First-principles data

We ran r2SCAN+rVV10 on AgCeBaTe₂Se in Cmcm, #63 and found that its mean atoms-in-molecules (AIM) charge on Ag is 0.07 e, its mean atoms-in-molecules (AIM) charge on Ba is 1.44 e, its mean atoms-in-molecules (AIM) charge on Ce is 1.72 e, its mean atoms-in-molecules (AIM) charge on Te is -1.06 e and its mean atoms-in-molecules (AIM) charge on Se is -1.10 e. When CeI₂F in P6₃/mmc, #194 is calculated with r2SCAN+rVV10, the mean atoms-in-molecules (AIM) charge on Ce is 2.02 e, the mean atoms-in-molecules (AIM) charge on I is -0.60 e and the mean atoms-in-molecules (AIM) charge on F is -0.83 e. When TlCdHfF7 in Cmcm is calculated with r²SCAN, the mean atoms-in-molecules (AIM) charge on Tl is 0.92 e, the mean atoms-in-molecules (AIM) charge on Cd is 1.56 e, the mean atoms-in-molecules (AIM) charge on Hf is 2.92 e and the mean atoms-in-molecules (AIM) charge on F is -0.77 e. When C₁₄H₁₃AuCl₂N₄O₂ in P1̄, #2 is calculated with r2SCAN+rVV10, the mean atoms-in-molecules (AIM) charge on Au is 0.94 e, the mean atoms-in-molecules (AIM) charge on C is 0.42 e, the mean atoms-in-molecules (AIM) charge on O is -1.23 e, the mean atoms-in-molecules (AIM) charge on N is -1.26 e, the mean atoms-in-molecules (AIM) charge on H is 0.12 e and the mean atoms-in-molecules (AIM) charge on Cl is -0.45 e. We ran r²SCAN on Sc3NiPt2In3 in P-62m and found that its mean atoms-in-molecules (AIM) charge on Sc is 1.62 e, its mean atoms-in-molecules (AIM) charge on Ni is -0.86 e, its mean atoms-in-molecules (AIM) charge on Pt is -1.86 e and its mean atoms-in-molecules (AIM) charge on In is -0.09 e. When AlSiS₃ in P3̄1m, #162 is calculated with r2SCAN+rVV10, the mean atoms-in-molecules (AIM) charge on Al is 2.33 e, the mean atoms-in-molecules (AIM) charge on Si is 1.99 e and the mean atoms-in-molecules (AIM) charge on S is -1.44 e. We ran r²SCAN on ZrSc₃Ag₃S₈ in R3̄m, #166 and found that its mean atoms-in-molecules (AIM) charge on Ag is 0.54 e, its mean atoms-in-molecules (AIM) charge on Sc is 1.87 e, its mean atoms-in-molecules (AIM) charge on Zr is 2.23 e and its mean atoms-in-molecules (AIM) charge on S is -1.19 e. We ran r2SCAN+rVV10 on C₁₄H₁₂ClCoN₁₁ in P2₁, #4 and found that its mean atoms-in-molecules (AIM) charge on Co is 1.39 e, its mean atoms-in-molecules (AIM) charge on C is 0.80 e, its mean atoms-in-molecules (AIM) charge on N is -1.34 e, its mean atoms-in-molecules (AIM) charge on H is 0.25 e and its mean atoms-in-molecules (AIM) charge on Cl is -0.77 e. When OsTlNaF₆ in P312, #149 is calculated with r²SCAN, the mean atoms-in-molecules (AIM) charge on Na is 0.91 e, the mean atoms-in-molecules (AIM) charge on Tl is 0.94 e, the mean atoms-in-molecules (AIM) charge on Os is 2.33 e and the mean atoms-in-molecules (AIM) charge on F is -0.70 e. When Cu₃CaGe₄O₁₂ in Im3̄, #204 is calculated with r²SCAN, the mean atoms-in-molecules (AIM) charge on Ca is 1.60 e, the mean atoms-in-molecules (AIM) charge on Cu is 1.22 e, the mean atoms-in-molecules (AIM) charge on Ge is 2.56 e and the mean atoms-in-molecules (AIM) charge on O is -1.29 e. When Ti₄Nd₂Ba₆O₁₇ in P6₃/mmc, #194 is calculated with r²SCAN, the mean atoms-in-molecules (AIM) charge on Ba is 1.59 e, the mean atoms-in-molecules (AIM) charge on Nd is 2.17 e, the mean atoms-in-molecules (AIM) charge on Ti is 2.25 e and the mean atoms-in-molecules (AIM) charge on O is -1.34 e. We ran r²SCAN on PtLa₂ in Cmc2₁, #36 and found that its mean atoms-in-molecules (AIM) charge on La is 1.04 e and its mean atoms-in-molecules (AIM) charge on Pt is -2.09 e. When LaY2Mg3RhIr2 in Amm2 is calculated with r²SCAN, the mean atoms-in-molecules (AIM) charge on La is 1.28 e, the mean atoms-in-molecules (AIM) charge on Y is 1.63 e, the mean atoms-in-molecules (AIM) charge on Mg is 1.42 e, the mean atoms-in-molecules (AIM) charge on Rh is -3.33 e and the mean atoms-in-molecules (AIM) charge on Ir is -2.74 e. When RbCeGaS4 in P21/m is calculated with r2SCAN+rVV10, the mean atoms-in-molecules (AIM) charge on Rb is 0.84 e, the mean atoms-in-molecules (AIM) charge on Ce is 1.98 e, the mean atoms-in-molecules (AIM) charge on Ga is 1.25 e and the mean atoms-in-molecules (AIM) charge on S is -1.02 e. When Al₃Ti₈ in C2/m, #12 is calculated with r²SCAN, the mean atoms-in-molecules (AIM) charge on Ti is 0.43 e and the mean atoms-in-molecules (AIM) charge on Al is -1.14 e. We ran r²SCAN on AlGa₄Y in Pmma, #51 and found that its mean atoms-in-molecules (AIM) charge on Y is 1.48 e, its mean atoms-in-molecules (AIM) charge on Ga is -0.51 e and its mean atoms-in-molecules (AIM) charge on Al is 0.55 e.